ThCr2Si2-type Ni2PrAs2 / r2SCAN / electric field gradient (EFG) V_zz at nickel nuclei 1.37 ×10²¹ V/m² / EFG asymmetry (Ni) 0.00 / absolute value of eQV_zz/h at the nickel nucleus 5.35 MHz / maximum nickel nuclear quadrupole resonance (NQR) frequency 2.67 MHz / electric field gradient (EFG) V_zz at arsenic nuclei 15.2 ×10²¹ V/m² / EFG asymmetry (As) 0.00
In2Hf4CP (space group P-3m1, trigonal) / r2SCAN / electric field gradient (EFG) V_zz at phosphorus nuclei 1.55 ×10²¹ V/m² / EFG asymmetry (P) 0.00
Pd4Y3 (space group R-3, rhombohedral) / r2SCAN / electric field gradient (EFG) V_zz at yttrium nuclei -2.80 ×10²¹ V/m² / EFG asymmetry (Y) 0.17
PtNi3CaB (space group P6/mmm, hexagonal) / r2SCAN / electric field gradient (EFG) V_zz at nickel nuclei -2.38 ×10²¹ V/m² / absolute value of eQV_zz/h at the nickel nucleus 9.34 MHz / maximum nickel nuclear quadrupole resonance (NQR) frequency 4.67 MHz / EFG asymmetry (B) 0.00
C11H10ClCuN3O2 (space group P-1, triclinic) / r2SCAN+rVV10 / electric field gradient (EFG) V_zz at copper nuclei -15.0 ×10²¹ V/m² / EFG asymmetry (Cu) 0.15 / absolute value of eQV_zz/h at the copper nucleus 79.9 MHz / maximum copper nuclear quadrupole resonance (NQR) frequency 40.1 MHz / electric field gradient (EFG) V_zz at chlorine nuclei 3.91 ×10²¹ V/m² / EFG asymmetry (Cl) 0.50
ZrCoCuS4 (space group Imma, orthorhombic) / r2SCAN / electric field gradient (EFG) V_zz at copper nuclei -2.98 ×10²¹ V/m² / EFG asymmetry (Cu) 0.98 / absolute value of eQV_zz/h at the copper nucleus 15.8 MHz / maximum copper nuclear quadrupole resonance (NQR) frequency 9.10 MHz / electric field gradient (EFG) V_zz at cobalt nuclei -1.31 ×10²¹ V/m² / EFG asymmetry (Co) 0.13
NdIr3B2 (space group P6/mmm) / r2SCAN / electric field gradient (EFG) V_zz at boron nuclei -0.25 ×10²¹ V/m² / EFG asymmetry (B) 0.00 / absolute value of eQV_zz/h at the boron nucleus 0.243 MHz / maximum boron nuclear quadrupole resonance (NQR) frequency 0.122 MHz
NaIn2MoF8 (space group C2/m) / r2SCAN+U / electric field gradient (EFG) V_zz at sodium nuclei 0.91 ×10²¹ V/m² / EFG asymmetry (Na) 0.54 / absolute value of eQV_zz/h at the sodium nucleus 2.30 MHz / maximum sodium nuclear quadrupole resonance (NQR) frequency 1.21 MHz / electric field gradient (EFG) V_zz at indium nuclei -20.2 ×10²¹ V/m² / EFG asymmetry (In) 0.16
Al3Pd3Y2Ca (space group Amm2, orthorhombic) / r2SCAN / electric field gradient (EFG) V_zz at calcium nuclei -0.60 ×10²¹ V/m² / EFG asymmetry (Ca) 0.75 / absolute value of eQV_zz/h at the calcium nucleus 0.594 MHz / maximum calcium nuclear quadrupole resonance (NQR) frequency 0.120 MHz / electric field gradient (EFG) V_zz at yttrium nuclei -4.09 ×10²¹ V/m² / EFG asymmetry (Y) 0.78
NpCl4 (space group I41/amd, tetragonal) / r2SCAN+U / electric field gradient (EFG) V_zz at chlorine nuclei 6.31 ×10²¹ V/m² / EFG asymmetry (Cl) 0.47 / absolute value of eQV_zz/h at the chlorine nucleus 12.5 MHz / maximum chlorine nuclear quadrupole resonance (NQR) frequency 6.45 MHz
Li4CrSbPo2O12 (space group P1) / r2SCAN / electric field gradient (EFG) V_zz at chromium nuclei 4.50 ×10²¹ V/m² / EFG asymmetry (Cr) 0.65 / absolute value of eQV_zz/h at the chromium nucleus 16.3 MHz / maximum chromium nuclear quadrupole resonance (NQR) frequency 8.71 MHz / electric field gradient (EFG) V_zz at antimony nuclei -9.00 ×10²¹ V/m² / EFG asymmetry (Sb) 0.07
Sc2MgZn (space group P4/mmm) / r2SCAN / electric field gradient (EFG) V_zz at scandium nuclei 0.23 ×10²¹ V/m² / EFG asymmetry (Sc) 0.00 / absolute value of eQV_zz/h at the scandium nucleus 1.20 MHz / maximum scandium nuclear quadrupole resonance (NQR) frequency 0.257 MHz / electric field gradient (EFG) V_zz at magnesium nuclei -0.11 ×10²¹ V/m² / EFG asymmetry (Mg) 0.00
Be4CdTe5 (space group I-4m2, tetragonal) / r2SCAN+rVV10 / electric field gradient (EFG) V_zz at cadmium nuclei -7.13 ×10²¹ V/m² / EFG asymmetry (Cd) 0.00
AuAgBa2P2 (space group P-6m2, hexagonal) / r2SCAN+rVV10 / electric field gradient (EFG) V_zz at barium nuclei -4.37 ×10²¹ V/m² / EFG asymmetry (Ba) 0.00 / absolute value of eQV_zz/h at the barium nucleus 24.9 MHz / maximum barium nuclear quadrupole resonance (NQR) frequency 12.5 MHz / electric field gradient (EFG) V_zz at silver nuclei 25.6 ×10²¹ V/m² / EFG asymmetry (Ag) 0.00
Ag3GeF6 (space group Pnnm, orthorhombic) / r2SCAN / electric field gradient (EFG) V_zz at germanium nuclei -3.22 ×10²¹ V/m² / EFG asymmetry (Ge) 0.14 / absolute value of eQV_zz/h at the germanium nucleus 15.2 MHz / maximum germanium nuclear quadrupole resonance (NQR) frequency 2.54 MHz
CuPdCaSr (space group Amm2, orthorhombic) / r2SCAN / electric field gradient (EFG) V_zz at strontium nuclei 2.10 ×10²¹ V/m² / EFG asymmetry (Sr) 0.14 / absolute value of eQV_zz/h at the strontium nucleus 15.5 MHz / maximum strontium nuclear quadrupole resonance (NQR) frequency 2.58 MHz / electric field gradient (EFG) V_zz at calcium nuclei 1.46 ×10²¹ V/m² / EFG asymmetry (Ca) 0.85